DFT-r2SCAN predicts that cubic BaSnO3 (evaluated at temperature T = 600 K) has a percentage ratio of third-order to harmonic forces under classical thermal sampling of 20, a four-phonon percentage of the total scattering rate of heat-carrying phonons of 20 and a percentage contribution of tunneling to thermal conductivity of 10.

r2SCAN with spin–orbit coupling gives electron transport in MgCdSi2P4 in #82 a Seebeck coefficient S at T = 900 K and doping concentration 1e+18 cm⁻³ of -562 μV K⁻¹, a Seebeck coefficient S at T = 900 K and doping concentration 1e+19 cm⁻³ of -367 μV K⁻¹, a Seebeck coefficient S at T = 900 K and doping concentration 1e+20 cm⁻³ of -201 μV K⁻¹ and a Seebeck coefficient S at T = 900 K and doping concentration 1e+21 cm⁻³ of -93 μV K⁻¹.

DFT-PBEsol gives Mg2GeO4 in Fd-3m (at 7.5 GPa) a calculated E_gap of 3.54 eV. In experiments on Mg2GeO4 (spinel, Fd-3m), the optical gap is 5.1 eV (film, spectroscopic ellipsometry).

DFT-PBEsol gives Ga3AlN2P2 in #6 a median optical excitation energy of 4.934 eV.

SOGGA predicts that Ca2IrAgC in P4/mmm has a mean atomic volume of 19.5 Å^3/atom.

DFT-r2SCAN gives La2Ti2O7 in #4 (evaluated at temperature T = 300 K) a lattice thermal conductivity (κl) along [100] of 2.4 W m⁻¹ K⁻¹, a κL,b of 2.2 W m⁻¹ K⁻¹ and a LTC along the c-axis of 1.1 W m⁻¹ K⁻¹.

DFT-PBEsol predicts that BeTe in Cmc21 has a ΘD (elastic) of 329.8 K.

DFT-r2SCAN gives Zr6In2ON in #139 a real part of the dielectric function at 633 nm of 11 and an Im(ε) at 633 nm of 19.

DFT-r2SCAN gives Ag2NiO2 in #12 an unscreened Drude ħω_p of 3.43 eV, a lowest principal unscreened plasma frequency of 2.22 eV, a solar absorptivity of the opaque material of 56 %, a light transmittance τv of a 10 nm layer of 46 %, a hyperbolic spectral bandwidth Δ(ħω) of 0.00 eV and a ⟨ε2^inter⟩ (800–2500 nm) of 16.

DFT-r2SCAN gives Ca2Si3GeO10 in #2 a lowest zone-center optical phonon frequency (negative if imaginary) of 106.8 cm-1, an ε∞ (isotropic average) of 3.177 and a zero-frequency electronic refractive index (directional average) of 1.782.

DFT-HSE06 predicts that B2 CsBr has a θD of 126 K. Experiment gives it a Debye temperature of 149.5 K (CsCl structure, 0 K, from elastic constants, low-temperature limit).

r2SCAN with spin–orbit coupling gives holes in the valence band of K2SiAs2 in #72 a Seebeck coefficient S at T = 900 K and doping concentration 1e+18 cm⁻³ of 696 μV K⁻¹, a Seebeck coefficient S at T = 900 K and doping concentration 1e+19 cm⁻³ of 507 μV K⁻¹, a Seebeck coefficient S at T = 900 K and doping concentration 1e+20 cm⁻³ of 310 μV K⁻¹ and a Seebeck coefficient S at T = 900 K and doping concentration 1e+21 cm⁻³ of 119 μV K⁻¹.

HISS gives MgCd2Zn2Te5 in #119 an effective mass of electrons of 0.14 m_e.

r2SCAN+rVV10 predicts that TaSi2(0001)/CaO(100) (remark: this method failed a lab check: work of separation) has a work of separation of 1.05 J m-2.

r2SCAN+rVV10 predicts that CuIn5Se8 in P-42m (at 600 K) has a percentage ratio of third-order to harmonic forces under classical thermal sampling of 29, a four-phonon percentage of the total scattering rate of heat-carrying phonons of 27 and a percentage contribution of tunneling to thermal conductivity of 10.

DFT-r2SCAN gives α-SnO in #129 a formation energy of -1.36 eV atom⁻¹. Experiment gives SnO (P4/nmm) a formation enthalpy of -286 kJ/mol (tetragonal).